Calculated properties

formula; symmetry; case; method; remark; ΔHf [eV atom⁻¹]; observed
Cd₃MgS₃Te; R3m, no. 160; -; WC; doubtful: it includes the strain energy of another functional's geometry; -0.71; -
AlBGaSb₃; Imm2, no. 44; -; MACE-MPA-0 (machine-learned potential); -; 0.12; -
Al₄CsGe₅InO₂₀Tl₄; P-4, no. 81; -; DFT-HSE06; -; -1.98; -
Au₂CuLa₃Mg₃Zn₃; Imm2, no. 44; -; AM05; doubtful: it includes the strain energy of another functional's geometry; -0.34; -
Cs8Cu6MnF30; Fm-3m; -; r²SCAN+U; -; -2.20; -
GePbTe₃Tl; P2₁/m, no. 11; -; r²SCAN+rVV10; -; -0.22; -
La₅Sb₂; C2/c, no. 15; -; r²SCAN+rVV10; -; -0.85; -
SrZn₃; Cmcm, no. 63; -; DFT-r2SCAN; -; -0.23; -
Ba₅Ga₂Ge₇; C2/m, no. 12; -; DFT-r2SCAN; -; -0.65; -
As₈Ir₈Se₅Te₃; R3, no. 146; -; r²SCAN+rVV10; -; -0.56; -
Fe₅Mn₃; Cmmm, no. 65; -; DFT-r2SCAN; -; 0.08; -
La5SeS4; Immm; -; r²SCAN+rVV10; -; -2.42; -
C5H9F4Hg2NO2; P1; -; r²SCAN+rVV10; doubtful: it includes the strain energy of another functional's geometry; -0.71; -
Ga₃Se₄; P-43m, no. 215; -; r²SCAN+rVV10; -; -0.55; -
Ga2AlAs3; Cc; -; r²SCAN+D3(BJ)+SOC; doubtful: it includes the strain energy of another functional's geometry; -0.48; -
CuAl0.875In0.125S2; I-42d; random alloy; DFT-r2SCAN; -; -0.93; -
Cs₂F₇Pu₂; Cmmm, no. 65; -; r²SCAN+U; -; -3.57; -
Hf2Pd2InBi; I-42d; -; DFT-r2SCAN; -; -0.59; -
O₁₂Te₃W; R-3, no. 148; -; r²SCAN+rVV10; -; -1.31; -
pyrophanite (MnO₃Ti); R-3, no. 148; -; DFT-r2SCAN; -; -2.82; formation enthalpy -1358.6 kJ/mol (pyrophanite, 298.15 K)
CsC₄O₃N₂H₄I; P-1, no. 2; -; DFT-r2SCAN; -; -0.74; -
SeSnSr₂Te₃; Ama2, no. 40; -; DFT (LDA); doubtful: it includes the strain energy of another functional's geometry; -1.09; -
HfIn₂Li₂Pd₂Sc; P-4m2, no. 115; -; DFT-r2SCAN; -; -0.63; -
BiRb₃Te₆Tm₂; C2/m, no. 12; -; r²SCAN+rVV10; -; -1.32; -
MgPb2S2Se; Immm; -; SevenNet-l3i5 (machine-learned potential); -; -0.77; -
CsCu₂I₃; Cmcm, no. 63; -; r²SCAN, corrected for spin-orbit coupling; -; -0.73; -
Ca₂Pt₃Rh; R-3m, no. 166; -; SCAN+rVV10; -; -1.00; -
AcClH₂O₂; P2₁/m, no. 11; -; DFT-r2SCAN; -; -2.35; -
CuGa₄InSe₈; P-42m, no. 111; -; DFT-PBEsol; -; -0.52; -
C₁₂H₁₆N₂O₃; P-1, no. 2; -; r²SCAN+rVV10; -; -0.21; -
K3Na2SiP3; Cmce; -; r²SCAN+rVV10; -; -0.56; -
In2F3; C2/m; -; r²SCAN-L; doubtful: it includes the strain energy of another functional's geometry; -2.17; -